Simulation summary

compound	space group	system	functional	result
Mg3P2	P42/nmc	at 300 K	r²SCAN	cubic anharmonic force as a percentage of the harmonic force at classical thermal displacements 19; percentage of the inverse lifetime of heat-carrying phonons due to four-phonon collisions 5; coherence contribution to lattice thermal conductivity in percent 10
SiTe$_2$	I$\bar{4}$2d, tetragonal	at 600 K	r2SCAN+rVV10	cubic anharmonic force as a percentage of the harmonic force at classical thermal displacements 24; percentage of the inverse lifetime of heat-carrying phonons due to four-phonon collisions 16; coherence contribution to lattice thermal conductivity in percent 5
herderite (CaBe(PO$_4$)F)	-	at 600 K	r²SCAN	cubic anharmonic force as a percentage of the harmonic force at classical thermal displacements 19; percentage of the inverse lifetime of heat-carrying phonons due to four-phonon collisions 15; coherence contribution to lattice thermal conductivity in percent 33
CeCrS$_3$	Pnma, orthorhombic	at 300 K	r²SCAN	cubic anharmonic force as a percentage of the harmonic force at classical thermal displacements 16; percentage of the inverse lifetime of heat-carrying phonons due to four-phonon collisions 5; coherence contribution to lattice thermal conductivity in percent 4
Ag$_2$FeGeSe$_4$	Pmn2$_1$, orthorhombic	at 300 K	r²SCAN	cubic anharmonic force as a percentage of the harmonic force at classical thermal displacements 24; percentage of the inverse lifetime of heat-carrying phonons due to four-phonon collisions 21; coherence contribution to lattice thermal conductivity in percent 13
Cs$_3$BAs$_2$	C2/c, monoclinic	at 300 K	r2SCAN+rVV10	cubic anharmonic force as a percentage of the harmonic force at classical thermal displacements 24; percentage of the inverse lifetime of heat-carrying phonons due to four-phonon collisions 16; coherence contribution to lattice thermal conductivity in percent 25
MnZrTe$_3$	P2$_1$/m, monoclinic	at 600 K	r2SCAN+rVV10	cubic anharmonic force as a percentage of the harmonic force at classical thermal displacements 25; percentage of the inverse lifetime of heat-carrying phonons due to four-phonon collisions 12; coherence contribution to lattice thermal conductivity in percent 21
Ba$_3$P$_4$	Fdd2, orthorhombic	at 300 K	r2SCAN+rVV10	cubic anharmonic force as a percentage of the harmonic force at classical thermal displacements 22; percentage of the inverse lifetime of heat-carrying phonons due to four-phonon collisions 10; coherence contribution to lattice thermal conductivity in percent 7
Li$_2$CoW$_2$O$_8$	P$\bar{1}$, triclinic	at 600 K	r2SCAN+U	cubic anharmonic force as a percentage of the harmonic force at classical thermal displacements 21; percentage of the inverse lifetime of heat-carrying phonons due to four-phonon collisions 13; coherence contribution to lattice thermal conductivity in percent 22
EuGa$_2$Si$_2$O$_8$	P$\bar{3}$, trigonal	at 600 K	r²SCAN	cubic anharmonic force as a percentage of the harmonic force at classical thermal displacements 21; percentage of the inverse lifetime of heat-carrying phonons due to four-phonon collisions 27; coherence contribution to lattice thermal conductivity in percent 27
Ca$_3$AlAs$_3$	Pnma, orthorhombic	at 300 K	r²SCAN	cubic anharmonic force as a percentage of the harmonic force at classical thermal displacements 19; percentage of the inverse lifetime of heat-carrying phonons due to four-phonon collisions 7; coherence contribution to lattice thermal conductivity in percent 10
CoFeCrO$_4$	Imma, orthorhombic	at 300 K	r2SCAN+U	cubic anharmonic force as a percentage of the harmonic force at classical thermal displacements 16; percentage of the inverse lifetime of heat-carrying phonons due to four-phonon collisions 3; coherence contribution to lattice thermal conductivity in percent 1
Ti$_7$TaC$_8$	Fm$\bar{3}$m, cubic	at 300 K	r²SCAN	cubic anharmonic force as a percentage of the harmonic force at classical thermal displacements 9; percentage of the inverse lifetime of heat-carrying phonons due to four-phonon collisions 2
Zn$_2$Sc$_2$O$_5$	R3m, rhombohedral	at 300 K	r²SCAN	cubic anharmonic force as a percentage of the harmonic force at classical thermal displacements 18; percentage of the inverse lifetime of heat-carrying phonons due to four-phonon collisions 9; coherence contribution to lattice thermal conductivity in percent 3
MgCd$_4$Se$_5$	I$\bar{4}$, tetragonal	at 300 K	r2SCAN+rVV10	cubic anharmonic force as a percentage of the harmonic force at classical thermal displacements 23; percentage of the inverse lifetime of heat-carrying phonons due to four-phonon collisions 22; coherence contribution to lattice thermal conductivity in percent 3
NaScCl4	Pbcn	at 300 K	r2SCAN+rVV10	cubic anharmonic force as a percentage of the harmonic force at classical thermal displacements 23; percentage of the inverse lifetime of heat-carrying phonons due to four-phonon collisions 16; coherence contribution to lattice thermal conductivity in percent 33
LiSiBO$_4$	I$\bar{4}$, tetragonal	at 600 K	r²SCAN	cubic anharmonic force as a percentage of the harmonic force at classical thermal displacements 17; percentage of the inverse lifetime of heat-carrying phonons due to four-phonon collisions 12; coherence contribution to lattice thermal conductivity in percent 5
InCrF$_6$	R$\bar{3}$, rhombohedral	at 300 K	r2SCAN+U	cubic anharmonic force as a percentage of the harmonic force at classical thermal displacements 19; percentage of the inverse lifetime of heat-carrying phonons due to four-phonon collisions 11; coherence contribution to lattice thermal conductivity in percent 5
double perovskite Ba$_2$LuSbO$_6$	-	at 300 K	r²SCAN	cubic anharmonic force as a percentage of the harmonic force at classical thermal displacements 14; percentage of the inverse lifetime of heat-carrying phonons due to four-phonon collisions 17; coherence contribution to lattice thermal conductivity in percent 5
ZnBe$_2$S$_3$	Fdd2, orthorhombic	at 300 K	r²SCAN	cubic anharmonic force as a percentage of the harmonic force at classical thermal displacements 16; percentage of the inverse lifetime of heat-carrying phonons due to four-phonon collisions 5; coherence contribution to lattice thermal conductivity in percent 2
ZnAlPS	R3m, rhombohedral	at 600 K	r²SCAN	cubic anharmonic force as a percentage of the harmonic force at classical thermal displacements 25; percentage of the inverse lifetime of heat-carrying phonons due to four-phonon collisions 16; coherence contribution to lattice thermal conductivity in percent 1
BaYbSi$_4$N$_7$	P6$_3$mc, hexagonal	at 300 K	r²SCAN	cubic anharmonic force as a percentage of the harmonic force at classical thermal displacements 12; percentage of the inverse lifetime of heat-carrying phonons due to four-phonon collisions 2; coherence contribution to lattice thermal conductivity in percent 2
Au2O3	Fdd2	at 300 K	r²SCAN	cubic anharmonic force as a percentage of the harmonic force at classical thermal displacements 13; percentage of the inverse lifetime of heat-carrying phonons due to four-phonon collisions 5; coherence contribution to lattice thermal conductivity in percent 1
CaMg$_2$MnSe$_4$	I4/mmm, tetragonal	at 300 K	r²SCAN	cubic anharmonic force as a percentage of the harmonic force at classical thermal displacements 21; percentage of the inverse lifetime of heat-carrying phonons due to four-phonon collisions 23; coherence contribution to lattice thermal conductivity in percent 15
Cs$_3$InO$_3$	P2$_1$/c, monoclinic	at 300 K	r2SCAN+rVV10	cubic anharmonic force as a percentage of the harmonic force at classical thermal displacements 24; percentage of the inverse lifetime of heat-carrying phonons due to four-phonon collisions 13; coherence contribution to lattice thermal conductivity in percent 36
Mg$_2$Rh$_3$O$_8$	C2/m, monoclinic	at 300 K	r²SCAN	cubic anharmonic force as a percentage of the harmonic force at classical thermal displacements 17; percentage of the inverse lifetime of heat-carrying phonons due to four-phonon collisions 3; coherence contribution to lattice thermal conductivity in percent 2
AgMnCrS$_4$	Imma, orthorhombic	at 600 K	r²SCAN	cubic anharmonic force as a percentage of the harmonic force at classical thermal displacements 25; percentage of the inverse lifetime of heat-carrying phonons due to four-phonon collisions 13; coherence contribution to lattice thermal conductivity in percent 10
BaNiMo$_2$O$_8$	R$\bar{3}$, rhombohedral	at 300 K	r2SCAN+U	cubic anharmonic force as a percentage of the harmonic force at classical thermal displacements 15; percentage of the inverse lifetime of heat-carrying phonons due to four-phonon collisions 13; coherence contribution to lattice thermal conductivity in percent 18
Sr3CdIrO6	R-3c	at 300 K	r²SCAN	cubic anharmonic force as a percentage of the harmonic force at classical thermal displacements 15; percentage of the inverse lifetime of heat-carrying phonons due to four-phonon collisions 5; coherence contribution to lattice thermal conductivity in percent 10
Ba2TaAs3	Cmcm	at 600 K	r2SCAN+rVV10	cubic anharmonic force as a percentage of the harmonic force at classical thermal displacements 25; percentage of the inverse lifetime of heat-carrying phonons due to four-phonon collisions 10; coherence contribution to lattice thermal conductivity in percent 10
NaSr$_3$NbO$_6$	R$\bar{3}$c, rhombohedral	at 300 K	r²SCAN	cubic anharmonic force as a percentage of the harmonic force at classical thermal displacements 17; percentage of the inverse lifetime of heat-carrying phonons due to four-phonon collisions 6; coherence contribution to lattice thermal conductivity in percent 12
GeO$_2$	Pna2$_1$, orthorhombic	at 600 K	r²SCAN	cubic anharmonic force as a percentage of the harmonic force at classical thermal displacements 21; percentage of the inverse lifetime of heat-carrying phonons due to four-phonon collisions 52; coherence contribution to lattice thermal conductivity in percent 18